DFT results

Crystal & Symmetry & System & Functional & Remark & Result \\
\hline
C$_2$N$_4$Si & Pn$\bar{3}$m, no. 224 & mobile holes (h⁺) & HSE06 with spin–orbit coupling & - & peak relaxation-time-normalized power factor at 300 K 42 ×10¹⁰ W/(m K² s); peak relaxation-time-normalized power factor at 600 K 70 ×10¹⁰ W/(m K² s); peak relaxation-time-normalized power factor at 900 K 88 ×10¹⁰ W/(m K² s) \\
Al$_8$Mo$_3$ & C2/m, no. 12 & electrons as charge carriers & r²SCAN with spin–orbit coupling & The undoped crystal's own electrons and holes change the coefficient by 10 μV/K or more up to 10²⁰ per cm³ at 300 K, up to 10²⁰ at 600 K and up to 10²⁰ at 900 K, and the second set's often at heavier doping and lower temperature too. Those values hang on the overlap, and on giving electrons and holes the same relaxation time. HSE06 gives these bands a gap of 0.18 eV & peak relaxation-time-normalized power factor at 300 K 3.2 ×10¹⁰ W/(m K² s); peak relaxation-time-normalized power factor at 600 K 9.7 ×10¹⁰ W/(m K² s); peak relaxation-time-normalized power factor at 900 K 16 ×10¹⁰ W/(m K² s) \\
P$_4$Sr$_3$Zn$_2$ & C2/m, no. 12 & mobile holes (h⁺) & HSE06 with spin–orbit coupling & - & peak relaxation-time-normalized power factor at 300 K 5.3 ×10¹⁰ W/(m K² s); peak relaxation-time-normalized power factor at 600 K 12 ×10¹⁰ W/(m K² s); peak relaxation-time-normalized power factor at 900 K 18 ×10¹⁰ W/(m K² s) \\
tetragonal CsN$_3$ & - & electrons as charge carriers & HSE06 with spin–orbit coupling & - & peak relaxation-time-normalized power factor at 300 K 18 ×10¹⁰ W/(m K² s); peak relaxation-time-normalized power factor at 600 K 46 ×10¹⁰ W/(m K² s); peak relaxation-time-normalized power factor at 900 K 72 ×10¹⁰ W/(m K² s) \\
LiO$_4$Rb$_2$V & Cmc2$_1$, no. 36 & mobile holes (h⁺) & r²SCAN with spin–orbit coupling & The holes are so heavy that they may hop rather than move in bands, which the calculation assumes & peak relaxation-time-normalized power factor at 300 K 12 ×10¹⁰ W/(m K² s); peak relaxation-time-normalized power factor at 600 K 14 ×10¹⁰ W/(m K² s); peak relaxation-time-normalized power factor at 900 K 13 ×10¹⁰ W/(m K² s) \\
BeMgSe$_2$ & I$\bar{4}$2d, no. 122 & electrons as charge carriers & HSE06 with spin–orbit coupling & - & (S²σ/τ)_max at T = 300 K subject to abs(S) ≥ 100 μV/K 2.6 ×10¹⁰ W/(m K² s); (S²σ/τ)_max at T = 600 K subject to abs(S) ≥ 100 μV/K 8.1 ×10¹⁰ W/(m K² s); (S²σ/τ)_max at T = 900 K subject to abs(S) ≥ 100 μV/K 42 ×10¹⁰ W/(m K² s) \\
YSi3N5 & P212121 & electrons & HSE06 with spin–orbit coupling & - & peak relaxation-time-normalized power factor at 300 K 16 ×10¹⁰ W/(m K² s); peak relaxation-time-normalized power factor at 600 K 18 ×10¹⁰ W/(m K² s); peak relaxation-time-normalized power factor at 900 K 19 ×10¹⁰ W/(m K² s) \\
Ge7Si25 & P1 & electrons & r²SCAN with spin–orbit coupling & The undoped crystal's own electrons and holes change the coefficient by 10 μV/K or more up to 10¹⁸ per cm³ at 600 K and up to 10¹⁹ at 900 K, and the second set's often at heavier doping and lower temperature too. Those values hang on the gap, and on giving electrons and holes the same relaxation time. r2SCAN usually makes a gap too narrow. HSE06 gives these bands a gap of 1.03 eV & peak relaxation-time-normalized power factor at 300 K 14 ×10¹⁰ W/(m K² s); peak relaxation-time-normalized power factor at 600 K 33 ×10¹⁰ W/(m K² s); peak relaxation-time-normalized power factor at 900 K 55 ×10¹⁰ W/(m K² s) \\
AgBaF$_5$ & P$\bar{1}$, no. 2 & mobile holes (h⁺) & r²SCAN with spin–orbit coupling & The undoped crystal's own electrons and holes change the coefficient by 10 μV/K or more up to 10¹⁸ per cm³ at 900 K, and the second set's often at heavier doping and lower temperature too. Those values hang on the gap, and on giving electrons and holes the same relaxation time. r2SCAN usually makes a gap too narrow. HSE06 gives these bands a gap of 2.98 eV & peak relaxation-time-normalized power factor at 300 K 14 ×10¹⁰ W/(m K² s); peak relaxation-time-normalized power factor at 600 K 14 ×10¹⁰ W/(m K² s); peak relaxation-time-normalized power factor at 900 K 12 ×10¹⁰ W/(m K² s) \\
In$_6$MoO$_{12}$ & R$\bar{3}$, no. 148 & mobile holes (h⁺) & HSE06 with spin–orbit coupling & The holes are so heavy that they may hop rather than move in bands, which the calculation assumes & peak relaxation-time-normalized power factor at 300 K 13 ×10¹⁰ W/(m K² s); peak relaxation-time-normalized power factor at 600 K 17 ×10¹⁰ W/(m K² s); peak relaxation-time-normalized power factor at 900 K 19 ×10¹⁰ W/(m K² s) \\
Ag$_2$HgS$_4$Si & I$\bar{4}$2m, no. 121 & mobile holes (h⁺) & r²SCAN with spin–orbit coupling & The undoped crystal's own electrons and holes change the coefficient by 10 μV/K or more up to 10¹⁹ per cm³ at 900 K, and the second set's often at heavier doping and lower temperature too. Those values hang on the gap, and on giving electrons and holes the same relaxation time. r2SCAN usually makes a gap too narrow. HSE06 gives these bands a gap of 1.53 eV & peak relaxation-time-normalized power factor at 300 K 9.8 ×10¹⁰ W/(m K² s); peak relaxation-time-normalized power factor at 600 K 25 ×10¹⁰ W/(m K² s); peak relaxation-time-normalized power factor at 900 K 38 ×10¹⁰ W/(m K² s) \\
Ag$_2$GaInS$_4$ & I$\bar{4}$, no. 82 & mobile holes (h⁺) & HSE06 with spin–orbit coupling & - & (S²σ/τ)_max at T = 300 K subject to abs(S) ≥ 100 μV/K 13 ×10¹⁰ W/(m K² s) \\
LaOSbZn & P4/nmm, no. 129 & electrons as charge carriers & HSE06 with spin–orbit coupling & - & peak relaxation-time-normalized power factor at 300 K 3.7 ×10¹⁰ W/(m K² s); peak relaxation-time-normalized power factor at 600 K 9.5 ×10¹⁰ W/(m K² s); peak relaxation-time-normalized power factor at 900 K 15 ×10¹⁰ W/(m K² s) \\
GeNa$_2$O$_4$Zn & Pc, no. 7 & mobile holes (h⁺) & HSE06 with spin–orbit coupling & The holes are so heavy that they may hop rather than move in bands, which the calculation assumes & peak relaxation-time-normalized power factor at 300 K 11 ×10¹⁰ W/(m K² s); peak relaxation-time-normalized power factor at 600 K 12 ×10¹⁰ W/(m K² s); peak relaxation-time-normalized power factor at 900 K 12 ×10¹⁰ W/(m K² s) \\
InS & R3m, no. 160 & mobile holes (h⁺) & r²SCAN with spin–orbit coupling & - & peak relaxation-time-normalized power factor at 300 K 6.6 ×10¹⁰ W/(m K² s); peak relaxation-time-normalized power factor at 600 K 16 ×10¹⁰ W/(m K² s); peak relaxation-time-normalized power factor at 900 K 26 ×10¹⁰ W/(m K² s) \\
CCl$_2$N$_2$Sr$_2$ & C2/m, no. 12 & mobile holes (h⁺) & HSE06 with spin–orbit coupling & - & peak relaxation-time-normalized power factor at 300 K 21 ×10¹⁰ W/(m K² s); peak relaxation-time-normalized power factor at 600 K 31 ×10¹⁰ W/(m K² s); peak relaxation-time-normalized power factor at 900 K 31 ×10¹⁰ W/(m K² s) \\
SrAl2Se4 & Cccm & holes & r²SCAN with spin–orbit coupling & - & peak relaxation-time-normalized power factor at 300 K 16 ×10¹⁰ W/(m K² s); peak relaxation-time-normalized power factor at 600 K 31 ×10¹⁰ W/(m K² s); peak relaxation-time-normalized power factor at 900 K 40 ×10¹⁰ W/(m K² s) \\
Ag$_2$CdSSnTe$_3$ & Cm, no. 8 & electrons as charge carriers & r²SCAN with spin–orbit coupling & The undoped crystal's own electrons and holes change the coefficient by 10 μV/K or more up to 10¹⁸ per cm³ at 600 K and up to 10¹⁹ at 900 K, and the second set's often at heavier doping and lower temperature too. Those values hang on the gap, and on giving electrons and holes the same relaxation time. r2SCAN usually makes a gap too narrow. HSE06 gives these bands a gap of 0.57 eV & peak relaxation-time-normalized power factor at 300 K 2.9 ×10¹⁰ W/(m K² s); peak relaxation-time-normalized power factor at 600 K 9.9 ×10¹⁰ W/(m K² s); peak relaxation-time-normalized power factor at 900 K 19 ×10¹⁰ W/(m K² s) \\
HfS$_4$Sr$_2$ & Pbam, no. 55 & electrons as charge carriers & r²SCAN with spin–orbit coupling & - & (S²σ/τ)_max at T = 300 K subject to abs(S) ≥ 100 μV/K 7.6 ×10¹⁰ W/(m K² s) \\